At the DFT-r2SCAN level, CaYAu2 (P4/mmm) shows a mean Bader basin volume (Ca) of 14.3 Å³, a mean Bader basin volume (Y) of 15.1 Å³ and a mean Bader basin volume (Au) of 32.1 Å³. According to r2SCAN+rVV10, Tl2ThI4Cl2 (C2/m) has a mean Bader basin volume (Tl) of 35.0 Å³, a mean Bader basin volume (Th) of 21.7 Å³, a mean Bader basin volume (I) of 46.9 Å³ and a mean Bader basin volume (Cl) of 32.0 Å³. According to DFT-r2SCAN, Sn2OClF (Cmme) has a mean Bader basin volume (Sn) of 20.7 Å³, a mean Bader basin volume (O) of 13.6 Å³, a mean Bader basin volume (Cl) of 28.5 Å³ and a mean Bader basin volume (F) of 13.8 Å³. At the DFT-r2SCAN level, 6-MnP4 (P-1) shows a mean Bader basin volume (Mn) of 9.9 Å³ and a mean Bader basin volume (P) of 15.6 Å³. According to DFT-r2SCAN, Sc5CuGa4 (P4/mmm) has a mean Bader basin volume (Sc) of 12.1 Å³, a mean Bader basin volume (Cu) of 21.8 Å³ and a mean Bader basin volume (Ga) of 25.3 Å³. According to DFT-r2SCAN, BaMg3Ga (P21/m) has a mean Bader basin volume (Ba) of 32.9 Å³, a mean Bader basin volume (Mg) of 18.3 Å³ and a mean Bader basin volume (Ga) of 50.8 Å³. At the r2SCAN+U level, KUPuBr6 (P-31c) shows a mean Bader basin volume (K) of 23.4 Å³, a mean Bader basin volume (U) of 23.3 Å³, a mean Bader basin volume (Pu) of 25.1 Å³ and a mean Bader basin volume (Br) of 45.1 Å³. At the DFT-r2SCAN level, Ca2Ir3PdGa4 (P-4m2) shows a mean Bader basin volume (Ca) of 13.4 Å³, a mean Bader basin volume (Ir) of 26.1 Å³, a mean Bader basin volume (Pd) of 20.0 Å³ and a mean Bader basin volume (Ga) of 14.3 Å³.